{"formula": "CrV(PO4)2F2", "sg": "P-1", "xc": "r²SCAN+U shifted to the HSE06 gap", "refractive index at 589 nm (at 40° from c)": 2.11, "refractive index at 589 nm (at 47° from a)": 2.31, "refractive index at 589 nm (at 47° from b)": 2.58}
{"formula": "tetragonal double perovskite Sr2CaWO6", "xc": "r²SCAN shifted to the HSE06 gap", "refractive index at 589 nm (across c)": 2.06, "refractive index at 589 nm (along c)": 2.07}
{"formula": "CsTlAgBr6", "sg": "C2", "xc": "r²SCAN+rVV10 shifted to the HSE06 gap", "refractive index at 589 nm (at 35° from a)": 1.89, "refractive index at 589 nm (at 42° from c)": 2.57, "refractive index at 589 nm (at 8° from b)": 2.53}
{"formula": "Cs2SrI2Cl2", "sg": "I4/mmm", "xc": "r²SCAN shifted to the HSE06 gap+SOC", "refractive index at 589 nm (across c)": 1.74, "refractive index at 589 nm (along c)": 1.78}
{"formula": "CsHgScSe3", "sg": "Cmcm", "xc": "r²SCAN+rVV10 shifted to the HSE06 gap", "refractive index at 589 nm (along a)": 2.90, "refractive index at 589 nm (along b)": 2.56, "refractive index at 589 nm (along c)": 3.09}
{"formula": "Ge2OBr2", "sg": "C2/m", "xc": "r²SCAN+rVV10 shifted to the HSE06 gap", "refractive index at 589 nm (at 52° from a)": 1.98, "refractive index at 589 nm (along b)": 2.21, "refractive index at 589 nm (at 31° from c)": 2.61}
{"formula": "Cs2KNp3O12", "sg": "R-3m", "xc": "r²SCAN shifted to the HSE06 gap+SOC", "refractive index at 589 nm (across c)": 2.28, "refractive index at 589 nm (along c)": 2.01}
{"formula": "Mg4Te3S", "sg": "Pmn2_1", "xc": "r²SCAN+rVV10 shifted to the HSE06 gap", "refractive index at 589 nm (along a)": 2.34, "refractive index at 589 nm (along b)": 2.35, "refractive index at 589 nm (along c)": 2.37}
{"formula": "SrHgAl2Br8", "sg": "R-3", "xc": "r²SCAN+rVV10 shifted to the HSE06 gap", "refractive index at 589 nm (across c)": 1.88, "refractive index at 589 nm (along c)": 1.90}
{"formula": "C6H8N2O4", "sg": "P2_1/c", "xc": "r²SCAN+rVV10 shifted to the HSE06 gap", "refractive index at 589 nm (at 21° from a)": 1.75, "refractive index at 589 nm (along b)": 1.96, "refractive index at 589 nm (at 36° from c)": 2.66}
{"formula": "CeOCl", "sg": "P4/nmm", "xc": "r²SCAN+U shifted to the HSE06 gap", "refractive index at 589 nm (across c)": 1.99, "refractive index at 589 nm (along c)": 1.95}
{"formula": "Sr2CoN2", "sg": "I4/mmm", "xc": "r²SCAN shifted to the HSE06 gap", "refractive index at 589 nm (across c)": 2.52, "refractive index at 589 nm (along c)": 2.79}
{"formula": "Fe-1212 (Sr2YCu2FeO7)", "sg": "Ima2", "xc": "r²SCAN+U shifted to the HSE06 gap", "refractive index at 589 nm (along a)": 2.04, "refractive index at 589 nm (along b)": 2.49, "refractive index at 589 nm (along c)": 2.48}
{"formula": "C6H4CuN4O2", "sg": "P2_1/c", "xc": "r²SCAN+rVV10 shifted to the HSE06 gap", "refractive index at 589 nm (at 11° from a)": 1.73, "refractive index at 589 nm (along b)": 1.81, "refractive index at 589 nm (at 13° from c)": 2.11}
{"formula": "Ag3SbSe2S2", "sg": "C2", "xc": "r²SCAN+rVV10 shifted to the HSE06 gap", "refractive index at 589 nm (at 49° from a)": 3.26, "refractive index at 589 nm (along b)": 3.57, "refractive index at 589 nm (at 20° from c)": 3.42}
{"formula": "PbAlF5", "sg": "I4/m", "xc": "r²SCAN shifted to the HSE06 gap+SOC", "refractive index at 589 nm (across c)": 1.64, "refractive index at 589 nm (along c)": 1.66}
{"formula": "C40H24N2Ni2O10", "sg": "P-1", "xc": "r²SCAN+rVV10 shifted to the HSE06 gap", "refractive index at 589 nm (nearly perpendicular to the ac plane)": 1.62, "refractive index at 589 nm (at 34° from a)": 1.80, "refractive index at 589 nm (at 45° from c)": 1.89}
{"formula": "Cs2NiMoSe4", "sg": "Fddd", "xc": "r²SCAN+rVV10 shifted to the HSE06 gap", "refractive index at 589 nm (along a)": 3.82, "refractive index at 589 nm (along b)": 1.74, "refractive index at 589 nm (along c)": 2.06}
{"formula": "GaNb4Te6Se2", "sg": "Imm2", "xc": "r²SCAN+rVV10 shifted to the HSE06 gap", "refractive index at 589 nm (along a)": 3.35, "refractive index at 589 nm (along b)": 3.22, "refractive index at 589 nm (along c)": 3.50}
{"formula": "CeSe4Br6", "sg": "P-1", "xc": "r²SCAN+rVV10 shifted to the HSE06 gap", "refractive index at 589 nm (at 52° from b)": 2.14, "refractive index at 589 nm (at 45° from c)": 3.28, "refractive index at 589 nm (at 39° from b)": 3.16}
{"formula": "LiAg2InCl6", "sg": "R3", "xc": "r²SCAN shifted to the HSE06 gap", "refractive index at 589 nm (across c)": 1.93, "refractive index at 589 nm (along c)": 1.89}
{"formula": "C12H8IN3", "sg": "P-1", "xc": "r²SCAN+rVV10 shifted to the HSE06 gap", "refractive index at 589 nm (at 16° from a)": 1.71, "refractive index at 589 nm (at 34° from b)": 2.25, "refractive index at 589 nm (at 45° from c)": 2.29}
{"formula": "BaLaON", "sg": "Pca21", "xc": "r²SCAN shifted to the HSE06 gap", "refractive index at 589 nm (along a)": 2.35, "refractive index at 589 nm (along b)": 2.35, "refractive index at 589 nm (along c)": 2.27}
{"formula": "CsLi2SeBr", "sg": "I4mm", "xc": "r²SCAN+rVV10 shifted to the HSE06 gap", "refractive index at 589 nm (across c)": 1.93, "refractive index at 589 nm (along c)": 1.94}
{"formula": "Cs2PaCl2F4", "sg": "C2/m", "xc": "r²SCAN+rVV10 shifted to the HSE06 gap", "refractive index at 589 nm (at 25° from c)": 1.55, "refractive index at 589 nm (along b)": 1.57, "refractive index at 589 nm (at 21° from a)": 1.61}
{"formula": "Cs2MnNp2Se6", "sg": "C2/m", "xc": "r²SCAN+rVV10 shifted to the HSE06 gap", "refractive index at 589 nm (at 27° from a)": 2.29, "refractive index at 589 nm (nearly perpendicular to the ab plane)": 2.30, "refractive index at 589 nm (at 27° from b)": 2.76}
{"formula": "Cs2PbICl3", "sg": "I4mm", "xc": "r²SCAN shifted to the HSE06 gap+SOC", "refractive index at 589 nm (across c)": 2.02, "refractive index at 589 nm (along c)": 1.99}
{"formula": "Pb2Br3F", "sg": "C2/m", "xc": "r²SCAN shifted to the HSE06 gap+SOC", "refractive index at 589 nm (along b)": 2.32, "refractive index at 589 nm (at 5° from c)": 2.33, "refractive index at 589 nm (nearly perpendicular to the bc plane)": 2.34}
{"formula": "RaCl4", "sg": "C2/m", "xc": "r²SCAN+rVV10 shifted to the HSE06 gap", "refractive index at 589 nm (at 60° from c)": 1.72, "refractive index at 589 nm (along b)": 1.76, "refractive index at 589 nm (at 27° from a)": 2.75}
{"formula": "CaAgBiF6", "sg": "P42nm", "xc": "r²SCAN shifted to the HSE06 gap+SOC", "refractive index at 589 nm (across c)": 1.61, "refractive index at 589 nm (along c)": 1.65}
{"formula": "Mg10Si3O14(OH)4", "sg": "Pnnm", "xc": "r²SCAN shifted to the HSE06 gap", "refractive index at 589 nm (along a)": 1.66, "refractive index at 589 nm (along b)": 1.66, "refractive index at 589 nm (along c)": 1.65}
{"formula": "La2CoPdO6", "sg": "P2_1/c", "xc": "r²SCAN+U shifted to the HSE06 gap", "refractive index at 589 nm (at 8° from a)": 2.98, "refractive index at 589 nm (along b)": 3.04, "refractive index at 589 nm (nearly perpendicular to the ab plane)": 3.04}